compound; space group; method; result
trigonal CaAt2; P-3m1, No. 164; rVV10; "unit cell volume 129.3 Å³; number of atoms in the cell 3; volume per atom 43.10 Å³"
rhombohedral Na2ScInS4; R-3m, No. 166; r2SCAN meta-GGA; "unit cell volume (hexagonal axes) 492.7 Å³; number of formula units Z 3; volume per atom 20.53 Å³"
trigonal LuF3; P-3c1, No. 165; DFT (PBE); "unit cell volume (24 atoms) 274.6 Å³; volume per atom 11.44 Å³"
cubic NaMo2F7; Fm-3m, No. 225; r2SCAN+U; "unit cell volume (40 atoms) 551.2 Å³; volume per atom 13.78 Å³"
triclinic K2H4CoSe2O10; P-1, No. 2; DFT (PBEsol); "unit cell volume 237.6 Å³; number of atoms in the cell 19"
rhombohedral Ag7Cu; R-3m, No. 166; DFT (PBEsol); unit cell volume (hexagonal axes, Z = 3) 384.9 Å³
hexagonal Sr2Ga3Al; P-6m2, No. 187; r2SCAN meta-GGA; "unit cell volume (6 atoms) 157.5 Å³; volume per atom 26.25 Å³"
Rh2TiIn; P4/mmm; r2SCAN meta-GGA; unit cell volume (Z = 1) 62.32 Å³
orthorhombic Ru4Cu; Immm, No. 71; r2SCAN meta-GGA; "unit cell volume (Z = 2) 132.8 Å³; volume per atom 13.28 Å³"
tetragonal ZrNbTc; P4/nmm, No. 129; r2SCAN meta-GGA; unit cell volume (Z = 2) 107.8 Å³
monoclinic K2TiF4Cl2; C2/m, No. 12; PBE0; "unit cell volume 364.2 Å³; number of atoms in the cell 18"
orthorhombic W2NbVO8; Cmm2, No. 35; DFT (PBE); "unit cell volume (24 atoms) 269.7 Å³; volume per atom 11.24 Å³"
rock salt YAs; Fm-3m, No. 225; DFT (PBE); unit cell volume (8 atoms) 197.7 Å³
trigonal HfSiC2; P3m1, No. 156; PET-OMat-S (machine-learned potential); unit cell volume (20 atoms) 266.4 Å³
monoclinic Al2Ga2S5Se; C2, No. 5; r2SCAN meta-GGA; unit cell volume (20 atoms) 365.3 Å³
FeIr4Mg3; P4/mmm; MACE-MPA-0 (machine-learned potential); "unit cell volume 117.1 Å³; number of formula units Z 1"
KInPu2Cl8; P2/m; r2SCAN+rVV10; unit cell volume (12 atoms) 332.9 Å³
rhombohedral Tl4SnSe8; R3m, No. 160; PET-MAD-S 1.6 (machine-learned potential); "unit cell volume (hexagonal axes, 39 atoms) 1133 Å³; volume per atom 29.05 Å³"
monoclinic NH4NaMnP2O7·3H2O; Cc, No. 9; r2SCAN+U; unit cell volume (Z = 4) 886.0 Å³
NaVN2; R3; r2SCAN meta-GGA; "unit cell volume (hexagonal axes) 568.1 Å³; number of atoms in the cell 36"
Ca2SnO4; Pbam; r2SCAN meta-GGA; unit cell volume (Z = 2) 182.3 Å³
trigonal GaAlN2; P3m1, No. 156; DFT (PBEsol); "unit cell volume 43.68 Å³; number of formula units Z 1; volume per atom 10.92 Å³"
orthorhombic Cu2SiS3; Cmc21, No. 36; HSE06+D3; unit cell volume (24 atoms) 409.4 Å³
AuZnAs; P-42m; DFT (PBEsol); "unit cell volume 228.0 Å³; number of formula units Z 4"